DFT results

At the DFT (r2SCAN) level, K2Zr(PO4)2 (space group #147) shows an energy above hull of 0.0 meV/atom, a cohesive energy of 5.66 eV/atom and a density of 2.85 g/cm³.

At the r2SCAN+rVV10 level, C22H20N6O10Zn (space group #2) shows an energy above hull of 176 meV/atom, a cohesive energy of 5.09 eV/atom and a density of 1.80 g/cm³.

At the r2SCAN+rVV10 level, FrRaNbSe4 (space group #11) shows an energy above hull of 0.0 meV/atom, a density of 5.62 g/cm³ and a formation energy with spin-orbit coupling of -1.505 eV/atom.

At the DFT (r2SCAN) level, SrHfTeO6 (space group #163) shows an energy above hull of 12 meV/atom, a cohesive energy of 5.62 eV/atom, a density of 6.13 g/cm³ and a formation energy with spin-orbit coupling of -2.555 eV/atom.

According to r2SCAN+U, Cu2MgMn4(PO4)6 (space group #5) has an energy above hull of 110 meV/atom and a density of 3.42 g/cm³.

According to r2SCAN+rVV10, Rb2NiCrS4 (space group #70) has an energy above hull of 52 meV/atom, a cohesive energy of 3.84 eV/atom and a density of 3.45 g/cm³.

At the r2SCAN+rVV10 level, CsAg2LaCl6 (space group #15) shows an energy above hull of 131 meV/atom, a cohesive energy of 3.69 eV/atom and a density of 3.68 g/cm³.

According to DFT (r2SCAN), BaAgHgF6 (space group #1) has an energy above hull of 68 meV/atom, a cohesive energy of 3.50 eV/atom, a density of 5.78 g/cm³ and a formation energy with spin-orbit coupling of -2.309 eV/atom.

According to DFT (r2SCAN), BaCa2ZnF8 (space group #2) has an energy above hull of 115 meV/atom, a cohesive energy of 4.94 eV/atom and a density of 4.04 g/cm³.

At the DFT (r2SCAN) level, CuSnAsS4 (space group #74) shows an energy above hull of 60 meV/atom, a cohesive energy of 3.43 eV/atom, a density of 4.52 g/cm³ and a formation energy with spin-orbit coupling of -0.305 eV/atom.

At the r2SCAN+rVV10 level, TlAsCl4 (space group #14) shows an energy above hull of 33 meV/atom, a cohesive energy of 2.76 eV/atom, a density of 4.07 g/cm³ and a formation energy with spin-orbit coupling of -0.951 eV/atom.

According to DFT (r2SCAN), Ba2BiV2O7(PO4) (space group P21/c) has an energy above hull of 7 meV/atom, a cohesive energy of 5.67 eV/atom, a density of 5.22 g/cm³ and a formation energy with spin-orbit coupling of -2.679 eV/atom.